Computed values

Cs3RbLi4Si2O8 [P1] / PBE0 (remark: doubtful: it includes the strain energy of another functional's geometry) / energy relative to the composition-weighted average of Rb2Li2SiO4 and Cs2Li2SiO4 in their P-1 forms 1.094 meV atom⁻¹